DFT results

Q: What does r²SCAN give for YNi2Si2 in Pbcm?
A: The first-stage gravimetric Mg uptake capacity is 32.4 %.